Calculated properties

With r²SCAN, we obtain for KAlMo2O8 (space group P-3m1, No. 164) a unit-cell volume of 187.1 Å³ and a number of formula units Z of 1.
Calculations on K4MgS3 (space group C2/m, No. 12) with r2SCAN+rVV10 yield a unit cell volume of 1019 Å³ and a number of formula units Z of 4.